Compound, Space group, Functional, net magnetic moment μ [μB per atom]
Cs3Ag3P2 (cesium silver phosphide), R-3m, r²SCAN, 0.0
Ag2LaAlS4, I-42m, r²SCAN, 0.0